When a film of bcc Cr(100) on rhombohedral InSe(0001) is calculated with r2SCAN+rVV10, the minimum interfacial distance is 2.49 angstrom and the interface dipole Δ is -1.49 eV.
We ran r2SCAN+rVV10 on a film of TiSi2(010) [Fddd] on zinc-blende AlSb(110) and found that its minimum interfacial distance is 2.44 angstrom and its interface dipole Δ is 0.11 eV.